Calculated properties

| formula | space group | method | result |
|---|---|---|---|
| monoclinic Hf₃Pd₂Ga₄ | C2/m, No. 12 | DFT (r2SCAN) | volume of the unit cell (Z = 2) 305.6 Å³ |
| orthorhombic Pd₂Th₅O₁₂ | Cmmm, No. 65 | DFT (r2SCAN) | volume of the unit cell (38 atoms) 538.8 Å³ |
| orthorhombic Fe₂PtCo | Pmm2, No. 25 | EAM (force field) | volume of the unit cell (Z = 3) 142.6 Å³ |
| BeSe | P42/mnm | hybrid DFT (HSE06) | volume of the unit cell 143.1 Å³; number of formula units Z 4 |
| SeO3 | Pnma | DFT (PBE) | volume of the unit cell 167.3 Å³; number of formula units Z 4 |
| rhombohedral Pd₄Sn | R3̄m, No. 166 | DFT (r2SCAN) | volume of the unit cell (hexagonal axes) 948.6 Å³; number of formula units Z 12 |
| Ca3PbSnAs2Se2 | R-3m | r²SCAN+rVV10 | volume of the unit cell (hexagonal axes, 54 atoms) 1456 Å³ |
| monoclinic MgGeO₃ (magnesium metagermanate) | C2/m, No. 12 | optB88-vdW | volume of the unit cell (20 atoms) 211.4 Å³ |
| tetragonal Rb₂ZrBrCl₅ | I4mm, No. 107 | MS1 | volume of the unit cell (Z = 2) 579.3 Å³; volume per atom 32.18 Å³ |
| monoclinic LiNiVF₇ | C2, No. 5 | PBE+U | volume of the unit cell 471.2 Å³; number of atoms in the cell 40 |
| AlB2-type tantalum diboride | - | DFT (PBE) | volume of the unit cell 27.67 Å³; number of formula units Z 1 |
| triclinic ZnIn₃PTe₃Se | P1, No. 1 | hybrid DFT (HSE06) | volume of the unit cell 279.3 Å³; number of formula units Z 1 |
| Ti3CdN | Pm-3m | DFT (PBEsol) | volume of the unit cell (5 atoms) 70.70 Å³; volume per atom 14.14 Å³ |
| orthorhombic RhSn₂ | Cmce, No. 64 | r²SCAN+rVV10 | volume of the unit cell (Z = 8) 485.8 Å³; volume per atom 20.24 Å³ |
| orthorhombic Ba₃SiTeS₄ | Pnma, No. 62 | HSEsol | volume of the unit cell 1023 Å³; number of formula units Z 4; volume per atom 28.42 Å³ |
| CsCd4As3 | R-3m | DFT (PBEsol) | volume of the unit cell (hexagonal axes) 657.0 Å³; number of atoms in the cell 24 |
| rhombohedral ZrTaC₂ | R3̄m, No. 166 | DFT (PBEsol) | volume of the unit cell (hexagonal axes) 141.2 Å³; number of formula units Z 3; volume per atom 11.76 Å³ |
| Sc6UO12 | R-3 | PBEsol+U | volume of the unit cell (hexagonal axes) 669.4 Å³; number of formula units Z 3 |
| trigonal HfNbN | P3m1, No. 156 | PW91 | volume of the unit cell (Z = 1) 43.83 Å³; volume per atom 14.61 Å³ |
| In2SbTe | P4/mmm | PET-OMAD-S (machine-learned potential) | volume of the unit cell (4 atoms) 112.4 Å³ |
| orthorhombic LiNO₂ | Amm2, No. 38 | LAK | volume of the unit cell (8 atoms) 94.17 Å³; volume per atom 11.77 Å³ |
| hexagonal AcAl₃ | P6₃/mmc, No. 194 | DFT (r2SCAN) | volume of the unit cell 195.6 Å³; number of formula units Z 2; volume per atom 24.45 Å³ |
| RuCoSi2 | P21 | DFT (PBEsol) | volume of the unit cell (Z = 2) 94.98 Å³ |
| cubic Be₅Co | F4̄3m, No. 216 | DFT (LDA) | volume of the unit cell (Z = 4) 184.2 Å³ |
| RhGe | Pm-3m | DFT (LDA) | volume of the unit cell (Z = 1) 27.41 Å³; volume per atom 13.71 Å³ |
| Zn4STe3 | Amm2 | DFT (PBEsol) | volume of the unit cell 409.8 Å³; number of atoms in the cell 16 |
| InPd2SnBi | C2/m | hybrid DFT (HSE06) | volume of the unit cell 449.8 Å³; number of atoms in the cell 20 |
| monoclinic Ba₄RhAsCl₂ | P2/m, No. 10 | r²SCAN+D3(BJ) | volume of the unit cell 274.7 Å³; number of formula units Z 1 |
| triclinic Nb₂I₅Cl | P1̄, No. 2 | r²SCAN+rVV10 | volume of the unit cell (16 atoms) 509.0 Å³ |
| hexagonal graphite (carbon) | - | rev-vdW-DF2 | volume of the unit cell 34.95 Å³; number of atoms in the cell 4; volume per atom 8.738 Å³ |
| orthorhombic RuRhP | Pnma, No. 62 | DFT (r2SCAN) | volume of the unit cell (Z = 4) 159.2 Å³; volume per atom 13.27 Å³ |
| tetragonal Ca₂Se₃ | I4₁md, No. 109 | HISS+SOC | volume of the unit cell (20 atoms) 499.7 Å³; volume per atom 24.99 Å³ |